hexagonal La2O3 in P-3m1, -2.4% biaxial strain in the (0001) plane by DFT (PBEsol) → strain energy per atom 14.76 meV per atom, mean in-plane stress σ∥ (positive = tensile) -6.237 GPa
zinc-blende AlP in F-43m, -1.6% biaxial strain in the (110) plane by GFN1-xTB (tight binding) → strain energy per atom 4.960 meV per atom, mean in-plane stress σ∥ (positive = tensile) -2.360 GPa
B1 barium selenide, +1.5% biaxial strain in the (001) plane by PET-MAD-S 1.6+D3(BJ) (machine-learned potential) → strain energy per atom 5.067 meV per atom, mean in-plane stress σ∥ (positive = tensile) 1.427 GPa
hexagonal graphite (carbon), -1.2% biaxial strain in the (0001) plane by PBE+D2 → strain energy per atom 9.923 meV per atom, mean in-plane stress σ∥ (positive = tensile) -16.25 GPa
cubic K₂Te (potassium telluride) in Fm-3m, +1% biaxial strain in the (001) plane by PBE+D3 → strain energy per atom 0.495 meV per atom, mean in-plane stress σ∥ (positive = tensile) 0.224 GPa
tetragonal Pb₂SnTiO₆ in P4mm, +2% biaxial strain in the (001) plane, other dimensions held by MACE-MPA-0 (machine-learned potential) → strain energy per atom 9.143 meV per atom, mean in-plane stress σ∥ (positive = tensile) 5.007 GPa
rock salt magnesium oxide, -2.4% biaxial strain in the (111) plane by rigid-ion Morse (force field) → strain energy per atom 12.54 meV per atom, mean in-plane stress σ∥ (positive = tensile) -9.143 GPa
zinc blende ZnSe, -2.4% uniaxial strain along [001] by PET-OMat-S (machine-learned potential) → strain energy per atom 1.935 meV per atom, longitudinal stress in uniaxial tension (+) or compression (−) -1.065 GPa
rhombohedral germanium telluride, +1.2% biaxial strain in the (0001) plane by r2SCAN meta-GGA → strain energy per atom 2.182 meV per atom, mean in-plane stress σ∥ (positive = tensile) 1.104 GPa
trigonal ordered AlP₀.₅Sb₀.₅ in P3m1, -1.5% biaxial strain in the (0001) plane by PBE+D3(BJ) → strain energy per atom 5.177 meV per atom, mean in-plane stress σ∥ (positive = tensile) -2.308 GPa
orthorhombic HfSi₂O₆ in C222, -0.8% biaxial strain in the (100) plane by PET-OMat-S (machine-learned potential) → strain energy per atom 0.989 meV per atom, mean in-plane stress σ∥ (positive = tensile) -1.154 GPa
tetragonal HfSiC₂ in P-4m2, +2% biaxial strain in the (001) plane by PET-MAD-S 1.6 (machine-learned potential) → strain energy per atom 5.809 meV per atom, mean in-plane stress σ∥ (positive = tensile) 3.534 GPa
tetragonal ordered AlP₀.₅As₀.₅ in P-4m2, +1% biaxial strain in the (001) plane by GFN1-xTB (tight binding) → strain energy per atom 1.222 meV per atom, mean in-plane stress σ∥ (positive = tensile) 0.897 GPa
cuprite (cuprous oxide), +1% biaxial strain in the (001) plane by PET-OMAD-S (machine-learned potential) → strain energy per atom 0.027 meV per atom, mean in-plane stress σ∥ (positive = tensile) 0.019 GPa
zinc-blende BP in F-43m, +1.5% uniaxial strain along [111] by GFN1-xTB (tight binding) → strain energy per atom 2.957 meV per atom, longitudinal stress in uniaxial tension (+) or compression (−) 5.244 GPa
trigonal ordered Mg₀.₅Zn₀.₅S₀.₅Se₀.₅ in P3m1, -1.5% biaxial strain in the (0001) plane, other dimensions held by DFT (PBEsol) → strain energy per atom 5.147 meV per atom, mean in-plane stress σ∥ (positive = tensile) -2.180 GPa
cubic AlB₃N₄ in P-43m, +3.38% shear strain between [110] and [001] by SCAN → strain energy per atom 7.548 meV per atom, shear stress 10.25 GPa
tetragonal ordered Mg₀.₅Zn₀.₅Te in P-4m2, -4.5% biaxial strain in the (001) plane by DFT (PBE) → strain energy per atom 21.61 meV per atom, mean in-plane stress σ∥ (positive = tensile) -2.492 GPa
fluorite-type lutetium dihydride in Fm-3m, +2.25% biaxial strain in the (001) plane by PET-MAD-S 1.6 (machine-learned potential) → strain energy per atom 6.927 meV per atom, mean in-plane stress σ∥ (positive = tensile) 4.667 GPa
trigonal MgCdHgSe₃ in P3m1, -1.6% biaxial strain in the (11-20) plane by DFT (PBEsol) → strain energy per atom 3.305 meV per atom, mean in-plane stress σ∥ (positive = tensile) -1.134 GPa
CuAu-ordered InGaP2 in P-4m2, +3% biaxial strain in the (001) plane, other dimensions held by rev-vdW-DF2 → strain energy per atom 18.30 meV per atom, mean in-plane stress σ∥ (positive = tensile) 4.027 GPa
rutile tin dioxide in P4₂/mnm, -1% biaxial strain in the (001) plane by DFT (PBE) → strain energy per atom 2.374 meV per atom, mean in-plane stress σ∥ (positive = tensile) -2.723 GPa
anatase (titanium dioxide), +2% biaxial strain in the (001) plane, other dimensions held by PET-OMat-S (machine-learned potential) → strain energy per atom 12.95 meV per atom, mean in-plane stress σ∥ (positive = tensile) 8.368 GPa
La2FeAlO6 in I4/m, +3% biaxial strain in the (110) plane by MACE-MPA-0 (machine-learned potential) → strain energy per atom 18.10 meV per atom, mean in-plane stress σ∥ (positive = tensile) 8.084 GPa